First-principles data

tetragonal BaMgAsF (space group P4/nmm), valence-band holes | r²SCAN+SOC | Seebeck coefficient at 900 K and a carrier concentration of 1e+18 cm⁻³: 722 μV K⁻¹ | Seebeck coefficient at 900 K and a carrier concentration of 1e+19 cm⁻³: 524 μV K⁻¹ | Seebeck coefficient at 900 K and a carrier concentration of 1e+20 cm⁻³: 329 μV K⁻¹ | Seebeck coefficient at 900 K and a carrier concentration of 1e+21 cm⁻³: 153 μV K⁻¹
YAB (YAl3(BO3)4) (space group R32), boron vacancy defect (Vac_B), Wyckoff position 9e at (0.56, 0, 0.5) | r²SCAN with HSE06 band edges (remark: further charges may be stable) | zero-phonon line energy E_ZPL for capture of a hole by the defect with charge -3: 3.75 eV | Franck–Condon relaxation energy on hole trapping by the -3 charge state: 1.24 eV | average phonon energy ⟨ħω⟩ for hole trapping at a defect of charge -3: 67 meV | lower-bound estimate of the Huang–Rhys parameter S for hole trapping in charge state -3: 18.4 | crossing-point barrier for nonradiative multiphonon hole capture by the center in charge state -3: 1.27 eV | vertical emission energy for radiative hole capture by the -3 state: 2.51 eV
SrGeIrO6 (space group P-31c), at 600 K | r²SCAN | median v_g of heat-carrying phonons along the direction of lowest κ: 1.9 km s⁻¹ | median heat-carrier lifetime in the least thermally conductive direction: 6.6 ps
monoclinic La8Au2Zn (space group C2/m) | r²SCAN | average volume per atom: 31.2 Å^3/atom